DFT results

r²SCAN+rVV10 run on HfTeSe4 (P2/m) finished: effective electron mass along c* = 0.16 m_e, effective mass of electrons along the crystallographic b axis = 0.21 m_e, me* along a = 0.57 m_e
r²SCAN+U run on Li2ZnMnCl6 (R3) finished: electron effective mass in the ab plane = 0.68 m_e, electron m* (∥ c) = 0.63 m_e
r²SCAN+rVV10 run on Ag2In2TeS3 (C2) finished: mn* at 17° to the bc-plane normal = 0.11 m_e, effective mass of electrons along the crystallographic b axis = 0.12 m_e, electron effective mass me* at 17° from c = 0.14 m_e
r²SCAN+rVV10 run on Ce4O4Br3Cl (Amm2) finished: me* along a = 1.5 m_e, effective mass of electrons along the crystallographic b axis = 1.6 m_e, electron m* (∥ c) = 4.3 m_e
r²SCAN+rVV10 run on CsRbAg2HfSe4 (P2) finished: electron effective mass me* at 2° from c = 0.33 m_e, mn* at 2° to the bc-plane normal = 0.36 m_e, effective mass of electrons along the crystallographic b axis = 0.44 m_e
r²SCAN+rVV10 run on C12H13N3O4 (Cc) finished: effective mass of electrons along the crystallographic b axis = 16 m_e, electron effective mass along a direction 10° from the reciprocal axis c* = 21 m_e, me* (10° from [100]) = 30 m_e
r²SCAN+rVV10 run on C2H2N8O3Pb (C2/c) finished: electron effective mass me* at 3° from c = 1.6 m_e, mn* at 3° to the bc-plane normal = 3.7 m_e, effective mass of electrons along the crystallographic b axis = 4.8 m_e
r²SCAN+U run on Mn3TiP6Te2O24 (R3) finished: electron effective mass in the ab plane = 22 m_e, electron m* (∥ c) = 6.2 m_e
r²SCAN+rVV10 run on Sc2Te3 (scandium sesquitelluride) (C2/m) finished: electron effective mass me* at 4° to [101] = 0.33 m_e, effective mass of electrons along the crystallographic b axis = 0.34 m_e, electron effective mass me* at 4° to [10−1] = 0.55 m_e
r2SCAN run on ternary skutterudite Rh2Ge3S3 (R-3) finished: electron effective mass in the ab plane = 1.5 m_e, electron m* (∥ c) = 1.3 m_e
r2SCAN run on Na3WO4F (Pnma) finished: effective mass of electrons along the crystallographic b axis = 0.60 m_e, electron m* (∥ c) = 0.62 m_e, me* along a = 0.71 m_e
r2SCAN run on Tl2CuZnF6 (I4/mmm) finished: electron effective mass in the ab plane = 17 m_e